Computed values

phonons alone in PBEsol, with the spins held in order, at 300 K run on orthorhombic CoPd5 (Cmmm, no. 65) finished: electron MFP for e-ph scattering ℓ_e-ph(300 K) = 35.8 nm, electron-phonon resistivity ρ_e-ph at room temperature = 5.00 uOhm cm